Task: estimate the DFT (PBE) result for Pb₂CGe (space group R3m).
Answer: cell volume (hexagonal axes, 12 atoms) 313.9 Å³ and volume per atom 26.15 Å³

Task: estimate the r2SCAN+rVV10 result for NaSmMgCl₆ (space group P3̄1c).
Answer: cell volume 460.6 Å³ and number of formula units Z 2

Task: estimate the SevenNet-0 (machine-learned potential) result for Ti₄InSn (space group P6̄m2).
Answer: cell volume (Z = 1) 111.4 Å³

Task: estimate the r2SCAN meta-GGA result for Co2HfGe (space group Fm-3m).
Answer: cell volume (16 atoms) 214.9 Å³

Task: estimate the r2SCAN meta-GGA result for NaInTe2 (space group I4/mcm).
Answer: cell volume 507.9 Å³, number of formula units Z 4 and volume per atom 31.74 Å³

Q: What does DFT (PBEsol) give for NaCl-type tin antimonide?
A: The cell volume (Z = 4) is 225.8 Å³.

Task: estimate the r2SCAN meta-GGA result for Ti3CdB4 (space group R-3m).
Answer: cell volume (hexagonal axes, Z = 3) 268.1 Å³

Task: estimate the MACE-MPA-0 (machine-learned potential) result for Ag₂In₂TeSe₃ (space group Fmm2).
Answer: cell volume 977.4 Å³, number of atoms in the cell 32 and volume per atom 30.54 Å³

Q: What does r2SCAN meta-GGA give for Cu₃Pb (space group R3̄m)?
A: The cell volume (hexagonal axes, Z = 9) is 556.8 Å³.

Q: What does DFT (PBEsol) give for Ba₄SnSiO₈ (space group Pm)?
A: The cell volume is 254.1 Å³ and the number of atoms in the cell is 14.

Task: estimate the r2SCAN meta-GGA result for Ba₂Se₂S (space group P1̄).
Answer: cell volume 165.9 Å³, number of atoms in the cell 5 and volume per atom 33.17 Å³

Q: What does GFN1-xTB (tight binding) give for open-framework silicon (Si24) (space group Cmcm)?
A: The cell volume is 569.5 Å³ and the number of atoms in the cell is 24.

Task: estimate the SevenNet-0 (machine-learned potential) result for Y2Ni4AlGe3 (space group P-4m2).
Answer: cell volume (Z = 1) 160.0 Å³ and volume per atom 16.00 Å³

Q: What does SevenNet-l3i5 (machine-learned potential) give for Sc₂InN₃ (space group I4/mmm)?
A: The cell volume is 144.4 Å³ and the number of formula units Z is 2.

Task: estimate the DFT (PBE) result for ZrGeO₄ (zirconium germanate) (space group P2/c).
Answer: cell volume (Z = 2) 152.5 Å³

Task: estimate the r2SCAN+rVV10 result for SbSiTe₃ (space group R3̄).
Answer: cell volume (hexagonal axes) 972.3 Å³ and number of formula units Z 6